formula & symmetry & case & functional & remark & result \\
\hline
alpha-PbO2-type SnO2 & Pbcn & (023) surface, ending in Sn0.25O0.5 (out of SnO2) over Sn0.75O1.5 (out of SnO2) and SnO2 & r²SCAN & - & E_surf 1.89 J m⁻² \\
Ta2N & P-3m1 & - & phonons alone in r2SCAN, at 300 K & - & electron MFP at 300 K from r²SCAN 5.6 nm \\
BeAs2 & P21/c & - & r²SCAN & - & m*_h,∥c 0.16 m_e; effective hole mass m_h along the reciprocal axis a* 0.54 m_e; b-axis hole effective mass 2.6 m_e \\
perovskite potassium magnesium fluoride & Pm3̄m & O_F defect, in the growth that favours it most & r2SCAN with HSE06 band edges & - & defect formation enthalpy with the Fermi energy at midgap 1.57 eV \\
Ca2Ge2Bi & Cmmm & - & r2SCAN+rVV10 & - & worst-axis ρ_0λ 22.1 ×10⁻¹⁶ Ω m² \\
NbSe₄Tl₃ & I4̄3m & - & HSE & - & high-frequency dielectric constant 7.51; real part of the refractive index 2.74; birefringence 0.000; electronic zero-frequency reflectivity R(0) 0.216; optical polarizability 39.6 Å³ per formula unit \\
β-gallium(III) selenide & Cc & Zn_Ga defect, site 4a at 0 0.09 0 & r2SCAN with HSE06 band edges & further charges may be stable & no-phonon line energy for electron trapping by the defect in charge state 0 1.58 eV; structural relaxation energy after a defect of charge 0 captures an electron 0.23 eV; average phonon energy for electron capture in charge state 0 27 meV; Huang–Rhys factor S (lower bound, electron capture, q = 0) 8.6; classical NMP barrier (e⁻ capture, initial charge state 0) 1.97 eV; vertical emission energy for radiative electron capture by the 0 state 1.35 eV \\
MnNbRuZn & F4̄3m & - & r²SCAN & - & ΔH_f -0.20 eV per atom \\
Al₉BaCu₂ & I4₁/amd & - & r²SCAN & - & G-modulus 36.5 GPa; modulus of elasticity in tension 94.7 GPa; Poisson ratio 0.30; density 4.00 g/cm³; bulk modulus (K) 76.8 GPa; A_U 0.20 \\
Cl₁₀K₃NRe₂ & I4/mmm & - & r2SCAN+rVV10 shifted to the HSE06 gap & - & computed energy difference ΔE (absorption onset minus band gap) 0.37 eV; direct absorption edge (α = 10 μm⁻¹) 2.48 eV; absorption coefficient at 589 nm from direct transitions 0.00 per μm; theoretical maximum power conversion efficiency of a 0.5 μm thick solar cell from direct absorption 7.1 % \\
Hf₂NiRuSb₂ & I4̄2d & - & r²SCAN & - & wavenumber of the most intense infrared band 213 cm^-1; integrated IR intensity (strongest peak) 1009 km/mol; sum of IR intensities 2165 km/mol; highest LO frequency of the IR-active modes 254 cm^-1 \\
FeGe₃Mn₅ & P6₃/mcm & - & r²SCAN & the magnetic order is undecided & max. atomic moment 3.51 μ_B; volume magnetization μ_0M 0.00 T; absolute spin polarisation at the Fermi level 0.00 %; energy of the lowest non-ferromagnetic order relative to the ferromagnetic state -8 meV per magnetic atom \\
BaCaMgP2 & Cmc21 & holes & HSE06 with spin–orbit coupling & - & absolute Seebeck coefficient S(T = 900 K) at doping level N = 1e+18 cm⁻³ 617 μV/K; absolute Seebeck coefficient S(T = 900 K) at doping level N = 1e+19 cm⁻³ 420 μV/K; absolute Seebeck coefficient S(T = 900 K) at doping level N = 1e+20 cm⁻³ 234 μV/K; absolute Seebeck coefficient S(T = 900 K) at doping level N = 1e+21 cm⁻³ 96 μV/K \\
Au₄Pd₂Sr & I4/mmm & - & r²SCAN & - & density of states at the Fermi level with spin-orbit coupling 0.33 per eV per atom \\
BeCdZn2S4 & R3m & +3% biaxial strain in the (0001) plane & GGA-PBEsol & - & computed minimum direct band gap 1.766 eV \\
Al₇Pt₅ & Amm2 & - & HSE & - & computed bandgap energy 0.00 eV \\